We ran HSE06 + spin-orbit coupling on conduction-band electrons in Ruddlesden-Popper barium orthoplumbate (#139) and found that its Seebeck coefficient at 300 K (doping 1e+18 per cm³) is -384 μV/K, its Seebeck coefficient at 300 K (doping 1e+19 per cm³) is -195 μV/K and its Seebeck coefficient at 300 K (doping 1e+20 per cm³) is -61 μV/K.
We ran r²SCAN on In$_2$C (#10) and found that its formation energy is 0.02 eV per atom.
When LaGaTeO$_6$ (#163) is calculated with r²SCAN, the electrons per atom (filled shells, Ga 4p) is 0.7, the band centre from the valence band top (filled shells, Ga 4p) is -3.26 eV, the electrons per atom (filled shells, Te 5s) is 0.7, the band centre from the valence band top (filled shells, Te 5s) is -8.72 eV, the electrons per atom (filled shells, Te 5p) is 1.2 and the band centre from the valence band top (filled shells, Te 5p) is -4.75 eV.
We ran r²SCAN and r²SCAN+rVV10 on TlErSe$_2$ (#166) and found that its highest polar longitudinal frequency is 201 cm-1.
We ran HSE06 + spin-orbit coupling on conduction-band electrons in Ba$_6$BiP$_3$ (#11) and found that its Seebeck coefficient at 300 K (doping 1e+18 per cm³) is -442 μV/K, its Seebeck coefficient at 300 K (doping 1e+19 per cm³) is -250 μV/K, its Seebeck coefficient at 300 K (doping 1e+20 per cm³) is -110 μV/K and its Seebeck coefficient at 300 K (doping 1e+21 per cm³) is -42 μV/K.
We ran r²SCAN on RhPd$_4$Cu$_5$ (#123) and found that its mean interband ε2 from 800 to 2500 nm is 32.
We ran r²SCAN on La8Cu2Zn (C2/m) and found that its reflectance (450 nm) is 66 %, its reflectance (550 nm) is 68 %, its reflectance (633 nm) is 68 % and its reflectance (650 nm) is 68 %.
We ran r²SCAN on WNiPt$_3$ (#8) and found that its volume is 14.4 Å³ per atom.